Computed values

With DFT-r2SCAN, we obtain for BaPd3In2 (P6mm) a net moment of 0.00 μB per formula unit.
Calculations on CsN3 (C2/m) with r²SCAN+rVV10 yield a net moment of 0.00 μB per formula unit.
Calculations on Zn3Y (Pnma) with DFT-r2SCAN yield a net moment of 0.00 μB per formula unit.
Calculations on Hf3Cu4Sn4 (Cm) with DFT-r2SCAN yield a net moment of 0.00 μB per formula unit.
With r²SCAN+U+rVV10, we obtain for NaAgVBr6 (C2) a net moment of 1.00 μB per formula unit.
With DFT-r2SCAN, we obtain for MgB2C (Amm2) a net moment of 0.00 μB per formula unit.
Calculations on Ca27SiC26Se9 (P3m1) with B3LYP yield a net moment of 0.00 μB per formula unit.
With DFT (LDA), we obtain for NiMnFe2 (P2/m) (remark: another spin order may be lower) a net moment of 1.51 μB per formula unit.
With r²SCAN+U, we obtain for MnAgBr4 (Fdd2) a net moment of 4.00 μB per formula unit.
Calculations on Ga4HgAs4S (Cm) with DFT-r2SCAN yield a net moment of 0.00 μB per formula unit.
With DFT-r2SCAN, we obtain for Ho4Tl2O9 (C2/m) (remark: 4f moments left out) a net moment of 0.00 μB per formula unit.
With DFT-r2SCAN, we obtain for H2SiO2 (P6_122) a net moment of 0.00 μB per formula unit.